Computed values

| Compound | Symmetry | Theory | Mean electron effective mass [m_e] |
|---|---|---|---|
| Cs3KAu2AsP | Pm | r²SCAN+D4 | 0.43 |
| rhombohedral Ag3NSeO3 | No. 161 | r2SCAN | 0.47 |
| triclinic CsPrC2O6 | No. 2 | r2SCAN | 2.10 |
| rhombohedral Rh3PbK3O8 | No. 166 | r2SCAN | 1.50 |